Computed values

crystal & space group & method & result \\
\hline
B20 MnSi & - & MACE-MPA-0 (machine-learned potential) & unit cell volume 94.12 Å³; number of atoms in the cell 8 \\
TlBePS$_4$ & I$\bar{4}$, No. 82 & r2SCAN+rVV10 & unit cell volume (Z = 2) 313.2 Å³; volume per atom 22.37 Å³ \\
LaPt$_4$Pd & P$\bar{6}$m2, No. 187 & r2SCAN+SOC & cell volume V (6 atoms) 111.2 Å³ \\
monoclinic double perovskite Sr$_2$YNbO$_6$ & - & HSE06 & unit-cell volume (20 atoms) 279.8 Å³; volume per atom 13.99 Å³ \\
InCrBr$_7$ & P$\bar{1}$, No. 2 & r2SCAN+U+rVV10 & cell volume V (72 atoms) 2137 Å³ \\
Ca2Au3Sn2 & R-3m & r2SCAN & unit cell volume (hexagonal axes) 960.5 Å³; number of formula units Z 6; volume per atom 22.87 Å³ \\
ScB$_7$N$_8$ & Cm, No. 8 & PBE+D3(BJ) & conventional cell volume (32 atoms) 301.4 Å³; volume per atom 9.418 Å³ \\
Zr$_4$RhIn & P4/mmm, No. 123 & MACE-MPA-0 (machine-learned potential) & conventional cell volume 126.1 Å³; number of formula units Z 1 \\
Hf$_4$Ni$_4$Si$_5$Ge$_3$ & Cm, No. 8 & r2SCAN & unit cell volume 473.1 Å³; number of formula units Z 2; volume per atom 14.78 Å³ \\
K$_3$NiO$_2$(O$_2$) & P$\bar{1}$, No. 2 & r2SCAN+U & unit cell volume 273.4 Å³; number of formula units Z 2; volume per atom 17.09 Å³ \\
Zr$_3$Fe$_2$Si$_3$ & Cmcm, No. 63 & r2SCAN & volume of the unit cell (32 atoms) 512.6 Å³ \\
Zr$_4$NbO$_{10}$ & Immm, No. 71 & PBEsol & cell volume 320.4 Å³; number of formula units Z 2 \\
NiPd3Si8 & Pm-3m & AM05 & unit-cell volume 180.8 Å³; number of formula units Z 1 \\
forsterite (Mg$_2$SiO$_4$) & - & PET-MAD-S 1.6 (machine-learned potential) & unit cell volume (Z = 4) 289.1 Å³ \\
TaCo$_3$ & Fmmm, No. 69 & EAM (force field) & volume of the unit cell (16 atoms) 197.4 Å³ \\
ScOCl & Pmmn, No. 59 & r2SCAN+D3(BJ) & conventional cell volume 110.5 Å³; number of atoms in the cell 6 \\
SrRh$_2$Ge$_2$ & I4/mmm, No. 139 & r2SCAN & unit cell volume (Z = 2) 190.6 Å³ \\
SnPbGe$_2$Te$_6$ & P312, No. 149 & LDA & cell volume (Z = 1) 303.9 Å³ \\
Ta2V & I4/mmm & MS-PBEl & cell volume V 97.86 Å³; number of atoms in the cell 6; volume per atom 16.31 Å³ \\
In4GaP4Sb & Imm2 & GFN1-xTB (tight binding) & volume of the unit cell 535.7 Å³; number of formula units Z 2 \\
K4Cu3Cl10 & I4/mmm & r2SCAN & cell volume V (Z = 2) 798.3 Å³ \\
Fe$_4$Co$_3$ & I4/mmm, No. 139 & MACE-MPA-0 (machine-learned potential) & unit cell volume (14 atoms) 163.7 Å³ \\
titanite-type CaGe$_2$O$_5$ & C2/c, No. 15 & MS1 & unit cell volume (Z = 4) 370.0 Å³ \\
Cd$_2$SnS$_2$Se & P3m1, No. 156 & r2SCAN & unit-cell volume (6 atoms) 135.4 Å³; volume per atom 22.57 Å³ \\